Simulation summary

Formula & Space group & Case & Theory & Remark & Result \\
\hline
Ca2BiSbO6 & R3, #146 & - & DFT (r2SCAN) & - & C15 -12.1 GPa \\
Ti4PtN2 & Cmcm, #63 & - & DFT (r2SCAN) & - & N(EF) including spin-orbit coupling 0.56 per eV per atom; cohesive energy Ec including the spin-orbit interaction 6.24 eV/atom \\
Sb2SeO6 & Ccce, #68 & - & DFT (PBEsol) & doubtful & orientationally averaged effective hole mass (harmonic average) 1.482 m0 \\
Zn2InGa2 & P4/mbm, #127 & - & DFT (r2SCAN) & - & average Bader volume per Zn atom 16.1 Å3; average Bader volume per In atom 22.7 Å3; average Bader volume per Ga atom 18.6 Å3 \\
Hf4C3O & Cmmm & N substituting for C (site 1 of 2), 1 in 12 & DFT (r2SCAN) & doubtful & ΔE_sub -1.32 eV \\
VMoGaC & P-3m1, #164 & - & DFT (r2SCAN) & - & average Bader volume per V atom 9.5 Å3; average Bader volume per Mo atom 13.7 Å3; average Bader volume per Ga atom 16.9 Å3; average Bader volume per C atom 9.9 Å3 \\
Pt(111)/Li2O(110) interface & - & - & r2SCAN+rVV10 & - & interface spacing 2.30 Å \\
(N2)(AsF5) & P1, #1 & - & r2SCAN+rVV10 & - & energy above the ground-state hull 14 meV atom⁻¹; atomisation energy per atom 3.82 eV/atom; ρ 2.52 g cm⁻³ \\
a-Si0.36B0.26Al0.24Ca0.14O0.98N0.42 & - & - & r2SCAN with HSE06's shift & a learned potential made the glass & calculated Tauc band gap 5.211 eV; RI at 633 nm 1.716 \\
V6RhGa & Pm-3, #200 & - & DFT (PBEsol) & - & density of states N(E) averaged over approximately EF ± 0.2 eV 1.105 states/eV per atom \\
ScCo3Ge2 & P6/mmm & - & DFT (r2SCAN) & - & N(EF) 0.45 per eV per atom \\
Cu2BeSnSe4 & I-4, #82 & - & DFT (r2SCAN) & - & high-frequency dielectric constant 11.0; vibrational part of the static dielectric constant 2.30; optical index n 3.32; n_max − n_min 0.015; sub-bandgap reflectance 0.289; optical polarizability 31.7 Å³ per formula unit \\